First-principles data

tetragonal Na₁₀O₃Cl₄ (I4/mmm, no. 139) / DFT-r2SCAN / E above hull: 11 meV per atom / cohesive energy: 3.13 eV atom⁻¹ / ρ: 2.21 g/cm3
tetragonal Mg₂Rh₄Pt₂B (I4/mmm, no. 139) / DFT-r2SCAN / DOS at E_F: 0.72 per eV per atom